Computed values

With r²SCAN, we obtain for CrNi (P4/mmm, no. 123) a unit cell volume (Z = 1) of 23.28 Å³.
With r²SCAN, we obtain for WRu2Pd (P4/mmm, no. 123) a unit cell volume (Z = 1) of 56.99 Å³.
Calculations on Au (Fm-3m) with RPBE+D3 yield a unit cell volume of 73.62 Å³, a number of atoms in the cell of 4 and a volume per atom of 18.40 Å³.
With r²SCAN, we obtain for Ni5In3Sn2 (Cmcm, no. 63) a cell volume of 637.2 Å³ and a number of formula units Z of 4.
Calculations on Hg2Cd4SeTe5 (P3m1, no. 156) with revPBE0 yield a conventional cell volume of 419.0 Å³ and a number of formula units Z of 1.
With GGA-PBEsol, we obtain for LuHfNO2 (I2_12_12_1, no. 24) a unit-cell volume of 251.9 Å³ and a number of formula units Z of 4.
With AM05, we obtain for Au2Pt7 (P-31m, no. 162) a cell volume V of 137.7 Å³ and a number of formula units Z of 1.
Calculations on Ti6WMoC4 (R3m, no. 160) with HSE yield a unit cell volume (hexagonal axes, 36 atoms) of 454.9 Å³.
With SevenNet-l3i5 (machine-learned potential), we obtain for GaB2As3 (P3m1, no. 156) a conventional cell volume of 97.48 Å³ and a number of atoms in the cell of 6.
Calculations on Ta2MnCuPt12 (I4/mmm, no. 139) with GGA-PBEsol yield a cell volume V (Z = 2) of 476.3 Å³ and a volume per atom of 14.88 Å³.
With r²SCAN, we obtain for diamond cubic Si (Fd-3m, no. 227) a conventional cell volume of 161.8 Å³, a number of atoms in the cell of 8 and a volume per atom of 20.23 Å³.
With SCAN+rVV10, we obtain for PbSbTe3 (P2_1/m, no. 11) a volume of the conventional unit cell of 321.7 Å³, a number of formula units Z of 2 and a volume per atom of 32.17 Å³.
Calculations on BaI2 (P4_2/mnm, no. 136) with r²SCAN yield a cell volume (Z = 2) of 341.8 Å³.
With MS-B86bl, we obtain for LiCdInTe2Se (P1, no. 1) (remark: doubtful: the cell isn't fully relaxed) a unit cell volume (6 atoms) of 194.1 Å³ and a volume per atom of 32.36 Å³.
With GGA-PBEsol, we obtain for MgHgZn3Se5 (R3m) a unit-cell volume (hexagonal axes) of 729.5 Å³ and a number of formula units Z of 3.
With r²SCAN, we obtain for BaAg2SnS4 (I222, no. 23) a volume of the conventional unit cell (Z = 2) of 406.5 Å³.
Calculations on Rh6FeCuGa8 (I4/mmm, no. 139) with GGA-PBEsol yield a volume of the unit cell (32 atoms) of 423.0 Å³.
With PBE+U, we obtain for Co2InCrO5 (P6_3/mmc, no. 194) a unit cell volume (Z = 2) of 226.4 Å³.
With AM05, we obtain for LaO2 (Amm2, no. 38) a unit cell volume (12 atoms) of 182.5 Å³.
With PET-MAD-S 1.6 (machine-learned potential), we obtain for Cd2SePo (I-42d, no. 122) a volume of the conventional unit cell of 531.3 Å³ and a number of atoms in the cell of 16.
With PET-MAD-S 1.6 (machine-learned potential), we obtain for HfTa2C3 (Cmmm, no. 65) a volume of the conventional unit cell of 275.6 Å³ and a number of formula units Z of 4.
Calculations on InGa2Ge3 (Cm, no. 8) with r²SCAN yield a unit cell volume of 3471 Å³ and a number of formula units Z of 26.
Calculations on GeSb2Se5 (Pnma, no. 62) with r2SCAN+rVV10 yield a cell volume of 910.4 Å³, a number of atoms in the cell of 32 and a volume per atom of 28.45 Å³.
With GGA-PBEsol, we obtain for TaCo3 (R-3m, no. 166) a unit-cell volume (hexagonal axes, 36 atoms) of 415.0 Å³.